NaHS (space group I4mm) by PET-MAD-S 1.6 (machine-learned potential) => cell volume V (Z = 2) 111.6 Å³
Zr₃IrCo₂ (space group P3̄m1) by SevenNet-l3i5 (machine-learned potential) (remark: not the ground state) => volume of the conventional unit cell 204.6 Å³, number of atoms in the cell 12
Cu₂Ag₆In (space group Immm) by DFT-HSE06 => cell volume V 305.4 Å³, number of formula units Z 2, volume per atom 16.97 Å³
KTa₈B₂Te₈ (space group Cm) by DFT-r2SCAN => conventional cell volume 1026 Å³, number of atoms in the cell 38, volume per atom 26.99 Å³
Sr2Au (space group Cmce) by DFT-r2SCAN => volume of the conventional unit cell 509.5 Å³, number of atoms in the cell 12
Td-tungsten diselenide by GFN1-xTB (tight binding) (remark: doubtful: it relaxed to a cell whose proportions differ from the given one's by over 8%) => volume of the unit cell (12 atoms) 226.8 Å³, volume per atom 18.90 Å³
ThNi₂Ge₂ (space group I4/mmm) by DFT-r2SCAN => unit-cell volume 167.6 Å³, number of atoms in the cell 10
AgIn (space group P2/m) by DFT-PBEsol => unit-cell volume 39.69 Å³, number of atoms in the cell 2
SrHfPt (space group P4/nmm) by SevenNet-0 (machine-learned potential) (remark: doubtful: it relaxed to a cell whose proportions differ from the given one's by over 8%) => volume of the conventional unit cell (6 atoms) 169.4 Å³
SrNiO2 (space group Cmcm) by rigid-ion Morse (force field) (remark: doubtful: it relaxed to a cell whose proportions differ from the given one's by over 8%) => unit-cell volume (Z = 4) 235.6 Å³
SrMnWO₆ (space group P312) by DFT-r2SCAN => cell volume V (9 atoms) 120.4 Å³
VFeRhPt (space group Pmmm) by DFT-PBEsol (remark: doubtful) => unit-cell volume 52.53 Å³, number of atoms in the cell 4
Sc₆As₅Se (space group C2/m) by SOGGA => unit cell volume (24 atoms) 471.8 Å³
Cs2ZnF5 (space group P4/mmm) by DFT (LDA) => conventional cell volume 151.1 Å³, number of atoms in the cell 8
Li₃Tm₂Ir (space group P4/mmm) by DFT-PBE => unit cell volume (Z = 1) 129.9 Å³, volume per atom 21.65 Å³
purple plague (AuAl2) (space group Fm-3m) by PET-OMat-S (machine-learned potential) => volume of the unit cell (12 atoms) 221.3 Å³, volume per atom 18.45 Å³